First-principles data

Crystal & Symmetry & Theory & Result \\
\hline
CaBi₃O(PO₄)₃ & P2₁/m & r2SCAN & average QTAIM atomic volume of Ca 13.1 Å3; average QTAIM atomic volume of Bi 19.0 Å3; average QTAIM atomic volume of P 2.9 Å3; average QTAIM atomic volume of O 16.3 Å3 \\
CsTlPb intermetallic & Cm & r2SCAN & average QTAIM atomic volume of Cs 45.2 Å3; average QTAIM atomic volume of Tl 43.3 Å3; average QTAIM atomic volume of Pb 45.8 Å3 \\
GdFe(CN)₆·4H₂O & Cmcm & r2SCAN+rVV10 & average QTAIM atomic volume of Gd 14.2 Å3; average QTAIM atomic volume of Fe 7.7 Å3; average QTAIM atomic volume of C 10.8 Å3; average QTAIM atomic volume of O 19.2 Å3; average QTAIM atomic volume of N 20.1 Å3; average QTAIM atomic volume of H 2.1 Å3 \\
CaSbO₂Br & P2₁/m & r2SCAN & average QTAIM atomic volume of Ca 12.8 Å3; average QTAIM atomic volume of Sb 21.6 Å3; average QTAIM atomic volume of O 15.0 Å3; average QTAIM atomic volume of Br 37.1 Å3 \\
AgSnSe (silver tin selenide) & P2₁/c & r2SCAN+rVV10 & average QTAIM atomic volume of Ag 21.7 Å3; average QTAIM atomic volume of Sn 23.6 Å3; average QTAIM atomic volume of Se 28.6 Å3 \\
Rb₃PdH₅ (rubidium palladium hydride) & P4/mbm & r2SCAN & average QTAIM atomic volume of Rb 29.2 Å3; average QTAIM atomic volume of Pd 28.1 Å3; average QTAIM atomic volume of H 12.8 Å3 \\
MoSnSb (molybdenum tin antimonide) & Fddd & r2SCAN & average QTAIM atomic volume of Mo 17.0 Å3; average QTAIM atomic volume of Sn 22.6 Å3; average QTAIM atomic volume of Sb 23.9 Å3 \\
InAl₂SnSe₆ (indium aluminum tin selenide) & C2/c & r2SCAN+rVV10 & average QTAIM atomic volume of In 17.2 Å3; average QTAIM atomic volume of Al 6.4 Å3; average QTAIM atomic volume of Sn 19.8 Å3; average QTAIM atomic volume of Se 34.0 Å3 \\
AgCuCd2F8 & P-1 & r2SCAN+U & average QTAIM atomic volume of Ag 14.9 Å3; average QTAIM atomic volume of Cu 10.1 Å3; average QTAIM atomic volume of Cd 13.7 Å3; average QTAIM atomic volume of F 12.8 Å3 \\
C₁₄H₁₈Cl₂N₆O₆Pd & P-1 & r2SCAN+rVV10 & average QTAIM atomic volume of Pd 18.6 Å3; average QTAIM atomic volume of C 8.8 Å3; average QTAIM atomic volume of O 14.7 Å3; average QTAIM atomic volume of N 11.4 Å3; average QTAIM atomic volume of H 6.1 Å3; average QTAIM atomic volume of Cl 31.4 Å3 \\
MnInTeO₆ & Pc & r2SCAN+U & average QTAIM atomic volume of Mn 8.0 Å3; average QTAIM atomic volume of In 11.3 Å3; average QTAIM atomic volume of Te 8.6 Å3; average QTAIM atomic volume of O 12.7 Å3 \\
La₄IrPtAu₂ intermetallic & P2/m & r2SCAN & average QTAIM atomic volume of La 22.6 Å3; average QTAIM atomic volume of Ir 32.7 Å3; average QTAIM atomic volume of Pt 33.0 Å3; average QTAIM atomic volume of Au 34.9 Å3 \\
Ti₄SnTe₈ (titanium tin telluride) & R-3m & r2SCAN+rVV10 & average QTAIM atomic volume of Ti 11.4 Å3; average QTAIM atomic volume of Sn 23.3 Å3; average QTAIM atomic volume of Te 39.2 Å3 \\
CaRh₃Ga₂ intermetallic & P6/mmm & r2SCAN & average QTAIM atomic volume of Ca 13.9 Å3; average QTAIM atomic volume of Rh 20.6 Å3; average QTAIM atomic volume of Ga 13.4 Å3 \\
Au₆Ga₂Al intermetallic & C2/m & r2SCAN & average QTAIM atomic volume of Au 21.2 Å3; average QTAIM atomic volume of Ga 13.3 Å3; average QTAIM atomic volume of Al 6.8 Å3 \\
Ti₄Mo₂Zn₃C₃ (titanium molybdenum zinc carbide) & C2/c & r2SCAN & average QTAIM atomic volume of Ti 10.0 Å3; average QTAIM atomic volume of Mo 14.8 Å3; average QTAIM atomic volume of Zn 19.2 Å3; average QTAIM atomic volume of C 11.4 Å3 \\
ordered Sc₅As₁.₅P₁.₅ & P-62m & r2SCAN & average QTAIM atomic volume of Sc 12.6 Å3; average QTAIM atomic volume of As 28.4 Å3; average QTAIM atomic volume of P 27.4 Å3 \\
ScPd₃Ga intermetallic & Cmcm & r2SCAN & average QTAIM atomic volume of Sc 9.8 Å3; average QTAIM atomic volume of Pd 18.4 Å3; average QTAIM atomic volume of Ga 13.6 Å3 \\
α-chromium orthophosphate & - & r2SCAN+U & average QTAIM atomic volume of Cr 7.7 Å3; average QTAIM atomic volume of P 2.8 Å3; average QTAIM atomic volume of O 14.2 Å3 \\
CaTi4Ir5 & P4/mmm & r2SCAN & average QTAIM atomic volume of Ca 12.4 Å3; average QTAIM atomic volume of Ti 8.7 Å3; average QTAIM atomic volume of Ir 22.1 Å3 \\
Rb₂Pt(IO₃)₆ & R-3 & r2SCAN & average QTAIM atomic volume of Rb 24.6 Å3; average QTAIM atomic volume of Pt 12.4 Å3; average QTAIM atomic volume of I 16.6 Å3; average QTAIM atomic volume of O 15.1 Å3 \\
TiCuSiP & P4/nmm & r2SCAN & average QTAIM atomic volume of Ti 9.7 Å3; average QTAIM atomic volume of Cu 10.8 Å3; average QTAIM atomic volume of Si 16.1 Å3; average QTAIM atomic volume of P 17.8 Å3 \\
Tl₂PbNiO₆ (thallium lead nickel oxide) & C2 & r2SCAN+U & average QTAIM atomic volume of Tl 16.5 Å3; average QTAIM atomic volume of Pb 13.6 Å3; average QTAIM atomic volume of Ni 9.0 Å3; average QTAIM atomic volume of O 12.2 Å3 \\
MnCoRh2 & P4/mmm & r2SCAN & average QTAIM atomic volume of Mn 10.1 Å3; average QTAIM atomic volume of Co 10.9 Å3; average QTAIM atomic volume of Rh 16.6 Å3 \\